DFT results

Task: estimate the r2SCAN meta-GGA result for CrMo<sub>4</sub> (P-1, triclinic).
Answer: unit cell volume 74.25 Å³ and number of atoms in the cell 5

Q: What does MACE-MPA-0+D3(BJ) (machine-learned potential) give for Sn<sub>3</sub>Zr<sub>2</sub>S<sub>10</sub> (P-3m1, trigonal)?
A: The unit cell volume is 328.6 Å³ and the number of formula units Z is 1.